crystal, space group, theory, remark, result
ZrAl₄GeO₁₀, Amm2, DFT (r2SCAN), -, unit-cell volume (Z = 2) 335.8 Å³; volume per atom 10.49 Å³
Pd, -, GFN1-xTB (tight binding), -, unit cell volume 63.36 Å³; number of atoms in the cell 4
K2ZrWS6, P4/mmm, DFT (PBEsol), -, unit cell volume 228.3 Å³; number of atoms in the cell 10
W₅TaTi₂, C2/m, EAM (force field), -, unit cell volume 263.8 Å³; number of formula units Z 2
Cu3TaNbO8, P1, DFT (PBEsol), not the ground state, volume of the conventional unit cell (Z = 1) 148.9 Å³; volume per atom 11.46 Å³
VCrAs₂Cl₂, P-6m2, rev-vdW-DF2, -, volume of the conventional unit cell (Z = 2) 214.7 Å³
Al₂NbTa₂, P4/mbm, DFT (r2SCAN), -, volume of the conventional unit cell (10 atoms) 169.0 Å³
RaLiSF, P4/nmm, DFT (r2SCAN), -, unit cell volume (Z = 2) 169.8 Å³
Pb₂Ba₅Na₄Sb₄, P-3m1, optB86b-vdW, -, cell volume V (Z = 1) 518.9 Å³
ScHfInN, P-6m2, DFT (r2SCAN), -, volume of the unit cell (8 atoms) 135.3 Å³
ZrNbB4, Immm, DFT (r2SCAN), -, unit cell volume 116.7 Å³; number of formula units Z 2; volume per atom 9.728 Å³
AgDyEuS₃, C2/m, DFT (r2SCAN), -, volume of the unit cell (Z = 4) 542.4 Å³
Al₆P₂As₃Sb, Cm, PET-OMAD-S (machine-learned potential), -, cell volume V 550.1 Å³; number of atoms in the cell 24
ScSbSTe₂, Pm, MACE-MPA-0 (machine-learned potential), -, unit-cell volume 305.9 Å³; number of atoms in the cell 10
Cd3S2Cl2, I213, DFT (r2SCAN), -, unit cell volume 696.9 Å³; number of formula units Z 4; volume per atom 24.89 Å³
alpha-PbO2-type GeO₂, Pbcn, DFT (PBEsol), -, volume of the unit cell 110.8 Å³; number of atoms in the cell 12